Calculated properties

Crystal	Functional	Interfacial work of separation [J/m²]	Minimum distance across the interface d_min [Å]	Interfacial dipole energy [eV]
film of AlInP2 (001) [zincblende (100)] on Bi2O2S (110)	r2SCAN+rVV10	0.613	2.14	0.700